First-principles data

## NbMoS4 (space group Cmm2)
r2SCAN+rVV10 results
electron occupation of the 4d subshell per niobium atom: 4.0
electron occupation of the 4d subshell per molybdenum atom: 5.1
mean energy of the filled molybdenum 4d states measured from the valence band edge: -2.90 eV
electron occupation of the 3p subshell per sulfur atom: 4.3
mean energy of the filled sulfur 3p states measured from the valence band edge: -3.05 eV

## La2CoO5 (space group P1)
r2SCAN+U results
electron occupation of the 2p subshell per oxygen atom: 4.8
mean energy of the filled oxygen 2p states measured from the valence band edge: -1.99 eV

## Bi2Cr3O8 (space group P63mc)
r2SCAN+U results
electron occupation of the 2p subshell per oxygen atom: 5.0
occupied O 2p band centre relative to EF: -3.59 eV

## Sc3Np(BO3)4 (space group R3)
r2SCAN+U results
electron occupation of the 3d subshell per scandium atom: 1.1
mean energy of the filled scandium 3d states measured from the valence band edge: -5.22 eV
electron occupation of the 6d subshell per neptunium atom: 1.1
mean energy of the filled neptunium 6d states measured from the valence band edge: -5.13 eV
electron occupation of the 5f subshell per neptunium atom: 4.2
mean energy of the filled neptunium 5f states measured from the valence band edge: -0.11 eV

## Ba2InSn6 (space group P-3m1)
r²SCAN results
electron occupation of the 5s subshell per tin atom: 1.6
occupied Sn 5s band centre relative to EF: -7.17 eV
electron occupation of the 5p subshell per tin atom: 2.8
occupied Sn 5p band centre relative to EF: -2.85 eV

## C11H13CuN5O4 (space group P-1)
r2SCAN+rVV10 results
electron occupation of the 3d subshell per copper atom: 9.2
mean energy of the filled copper 3d states measured from the valence band edge: -2.12 eV
electron occupation of the 2p subshell per carbon atom: 2.5
mean energy of the filled carbon 2p states measured from the valence band edge: -5.70 eV
electron occupation of the 2p subshell per oxygen atom: 4.7
mean energy of the filled oxygen 2p states measured from the valence band edge: -4.29 eV

## KInW2O8 (space group P-3m1)
r²SCAN results
electron occupation of the 3p subshell per potassium atom: 6.0
mean energy of the filled potassium 3p states measured from the valence band edge: -10.69 eV
electron occupation of the 5s subshell per indium atom: 0.4
mean energy of the filled indium 5s states measured from the valence band edge: -5.58 eV
electron occupation of the 5p subshell per indium atom: 0.7
mean energy of the filled indium 5p states measured from the valence band edge: -3.80 eV

## Cs2Am(AsO4)2 (space group I41/amd)
r²SCAN results
electron occupation of the 5p subshell per cesium atom: 5.9
mean energy of the filled cesium 5p states measured from the valence band edge: -6.49 eV
electron occupation of the 6d subshell per americium atom: 1.3
mean energy of the filled americium 6d states measured from the valence band edge: -3.16 eV
electron occupation of the 5f subshell per americium atom: 5.8
mean energy of the filled americium 5f states measured from the valence band edge: -1.27 eV

## LaCo4Ga (space group P6/mmm)
r²SCAN results
electron occupation of the 4s subshell per gallium atom: 1.3
occupied Ga 4s band centre relative to EF: -7.07 eV
electron occupation of the 4p subshell per gallium atom: 2.6
occupied Ga 4p band centre relative to EF: -3.13 eV

## LaNiPdSn2 (space group P4/nmm)
r²SCAN results
electron occupation of the 4d subshell per palladium atom: 9.3
occupied Pd 4d band centre relative to EF: -3.13 eV
electron occupation of the 5s subshell per tin atom: 1.4
occupied Sn 5s band centre relative to EF: -7.66 eV
electron occupation of the 5p subshell per tin atom: 2.8
occupied Sn 5p band centre relative to EF: -2.82 eV

## Zr3Zn4In2 (space group C2/m)
r²SCAN results
electron occupation of the 4d subshell per zirconium atom: 3.4
occupied Zr 4d band centre relative to EF: -1.76 eV
electron occupation of the 3d subshell per zinc atom: 9.9
occupied Zn 3d band centre relative to EF: -7.40 eV
electron occupation of the 5s subshell per indium atom: 1.3
occupied In 5s band centre relative to EF: -6.39 eV

## Mg4Rh3Ag (space group R-3m)
r²SCAN results
electron occupation of the 4d subshell per rhodium atom: 8.9
occupied Rh 4d band centre relative to EF: -1.76 eV
electron occupation of the 4d subshell per silver atom: 9.9
occupied Ag 4d band centre relative to EF: -5.39 eV